Calculated properties

With DFT (r2SCAN), we obtain for Au₂Ga₂Se₃S (#5) an EFG Vzz (Ga) of -4.72 ×10²¹ V/m², an EFG asymmetry parameter η at the Ga site of 0.90, a magnitude of the Ga quadrupole coupling constant of 19.5 MHz, a max. NQR freq. (Ga) of 11.0 MHz, an EFG Vzz (S) of -7.59 ×10²¹ V/m² and an EFG asymmetry parameter η at the S site of 0.14. Calculations on Y₂Ti₃O₉ (#19) with DFT (r2SCAN) yield a ΔHf of -3.54 eV atom⁻¹. Calculations on Ir₂PtNi (#25) with MACE-MPA-0 (machine-learned potential) yield a bulk modulus B of 300 GPa. With DFT (r2SCAN), we obtain for MnCo₃Ge (#160) a magnetization M of 1.65 μB per atom. With r2SCAN+rVV10, we obtain for Cs₂GeSe₄ (#12) an average on-site force constant of Cs of 26 N/m, an average on-site force constant of Ge of 225 N/m and an average on-site force constant of Se of 104 N/m. Calculations on Ba₃SmInS₆ (#167) with r2SCAN and r2SCAN+rVV10 yield a high-frequency dielectric constant ε∞ of 5.45, a lattice contribution to the permittivity ε_latt of 9.39, a refractive index (RI) of 2.33, a birefringence of 0.138, a reflectance R (hν < Eg) of 0.160 and an electronic polarizability volume of 42.0 Å³ per formula unit. With r2SCAN+rVV10, we obtain for BaCuInSe₃ (#63) an EFG Vzz (Ba) of -1.52 ×10²¹ V/m², an EFG asymmetry parameter η at the Ba site of 0.15, a magnitude of the Ba quadrupole coupling constant of 8.69 MHz, a max. NQR freq. (Ba) of 4.36 MHz, an EFG Vzz (Cu) of -1.48 ×10²¹ V/m² and an EFG asymmetry parameter η at the Cu site of 0.67. With r2SCAN+rVV10, we obtain for non-crystalline In₁₅.₁Sn₉.₇Ge₆.₅Si₄.₇O₆₄.₂ (remark: a learned potential made the glass; this method failed its lab check; its conductivities tend to be low) an Allen–Feldman thermal conductivity κAF at T = 600 K of 0.783 W m⁻¹ K⁻¹. Calculations on TlNpCl₆ (#163) with hybrid DFT (HSE06) yield a computed band gap of 1.93 eV. With r2SCAN+U, we obtain for γ-MnO₂ (#12) (temperature: 600 K) a cubic anharmonic force as a percentage of the harmonic force at classical thermal displacements of 17, a percentage of the inverse lifetime of heat-carrying phonons due to four-phonon collisions of 6 and a percentage contribution of tunneling to thermal conductivity of 2. With DFT (PBEsol), we obtain for Cs₄TlBr₅ (#79) (biaxial ε∥ = -0.5%, (001) plane) a lowest Γ-point phonon frequency excluding acoustic modes (imaginary reported as negative) of 27.52 cm-1, an average high-frequency dielectric constant of 2.999, a zero-frequency electronic refractive index (directional average) of 1.732 and a signed birefringence (nε − nω) of -0.011. With r2SCAN with HSE06 band edges, we obtain for magnesium incorporated on the copper sublattice (Mg_Cu) in CuScHfSe₄ (#74) (remark: further charges may be stable) an E(+/0) - E_VBM of 0.58 eV and an E_CBM - E(+/0) of 0.01 eV. Calculations on CsNi₂Te₂ (#139) with DFT (r2SCAN) yield an ωp (E ∥ a) of 3.65 eV, a Drude plasma frequency for E ∥ b of 3.65 eV and an intraband plasma frequency for c-axis polarisation of 0.39 eV. With hybrid DFT (HSE06), we obtain for Cu₂NiCo (#123) an average volume per atom of 12.1 A^3/atom. Calculations on Ca₂PuO₄ (#55) with r2SCAN+U yield an average volume per atom of 14.3 A^3/atom. Calculations on Cu3SnSe3S (Cm) with DFT (r2SCAN) yield a wavelength of the dip in R(λ) of 390 nm and a reflectivity at the dip of 19 %. With DFT (r2SCAN), we obtain for Ti₃PdAu (#107) a Ti 3d PDOS per atom integrated over occupied states of 2.9, a barycentre of the filled part of the Ti 3d band referenced to the Fermi energy of -1.30 eV, a Pd 4d PDOS per atom integrated over occupied states of 9.3, a barycentre of the filled part of the Pd 4d band referenced to the Fermi energy of -3.38 eV, an Au 5d PDOS per atom integrated over occupied states of 9.6 and a barycentre of the filled part of the Au 5d band referenced to the Fermi energy of -5.21 eV. With r2SCAN+rVV10 with HSE06 band edges, we obtain for a vacancy on the tellurium sublattice (V_Te) in ordered Mg₀.₅Cd₀.₅Te (#8) (2a site (0.31, 0, 0.44), most favorable growth conditions for the defect) a defect formation energy of the +2 charge state for EF at the valence band edge of -0.07 eV, a defect formation energy of the +1 charge state for EF at the valence band edge of 1.45 eV, a defect formation energy of the 0 charge state for EF at the valence band edge of 2.18 eV, a defect formation energy of the -1 charge state for EF at the valence band edge of 4.06 eV, a defect formation energy of the -2 charge state for EF at the valence band edge of 6.04 eV and a defect formation energy of the -3 charge state for EF at the valence band edge of 9.17 eV. Calculations on Mn₆SSeTe₄ (#156) with DFT (PBEsol) yield a magnetization M of 2.45 μB per atom. Calculations on Cs2NaAcCl6 (P21/c) with r2SCAN+rVV10 yield an occupied Cl 3p band center relative to the valence band maximum of -0.66 eV. With DFT (r2SCAN), we obtain for GeSi7O16 (P3121) a maximum e33 over all directions of 0.18 C/m2, a maximum longitudinal piezoelectric coefficient d33* of 2.8 pC/N, a maximum piezoelectric strain constant in shear of 5.6 pC/N, a magnitude of the hydrostatic piezoelectric strain constant of 0.0 pC/N, a largest longitudinal piezoelectric voltage constant of 67.0 mV m/N and a max. coupling kt² of 1.0 %. Calculations on a (102)-oriented Ba₂YFe₃O₈ surface (#123) (terminated by half a layer of FeO, with Ba beneath, from the bulk band edges) with r2SCAN+U yield a conduction band minimum below the vacuum level of 3.10 eV. Calculations on Zr₅Ge₃ (#193) with DFT (r2SCAN) yield an average on-site force constant of Zr of 166 N/m and an average on-site force constant of Ge of 149 N/m. With DFT (r2SCAN), we obtain for ZnMnSe₂ (#156) (temperature: 300 K) a phonon frequency below which 50% of the heat is carried of 43 cm-1 and a phonon frequency below which 90% of the heat is carried of 90 cm-1. Calculations on Mo₂Al₃ (#12) with MS-PBEl yield a ΔHf of -0.18 eV atom⁻¹. With r2SCAN+rVV10 and r2SCAN, we obtain for CaSb₂F₈ (#12) a Fröhlich polaron constant α of conduction electrons of 5.28, a polaron binding energy for electrons of 240 meV, an αh of 12.1 and an average ħω_LO of 42 meV. Calculations on Mg₆TiO₈ (#225) with HSE06+BSE yield a lowest direct exciton binding energy of 1.841 eV, a first bright exciton energy EX of 3.792 eV and a BSE refractive index at 589 nm of 1.905. With r2SCAN+rVV10, we obtain for C₁₂H₁₇KO (#4) (remark: elastically unstable) a stiffness matrix element C46 of 0.2 GPa. Calculations on PdFeOTe (#129) (pressurized to 3 GPa) with N12-SX yield a computed band gap of 0.00 eV. With DFT (PBEsol), we obtain for Ta2NbCN2 (Pm) (remark: without LO-TO splitting) a highest phonon wavenumber at q = 0 (without LO–TO splitting) of 741 cm-1. Calculations on CsBe₂InF₈ (#12) with DFT (r2SCAN) yield a minimum beryllium–fluorine bond distance d_min of 1.48 angstrom, a minimum indium–fluorine bond distance d_min of 2.07 angstrom and a minimum cesium–fluorine bond distance d_min of 3.08 angstrom. Calculations on LaCo₂PN (#63) with DFT (r2SCAN) yield a magnetization M of 0.00 μB per atom.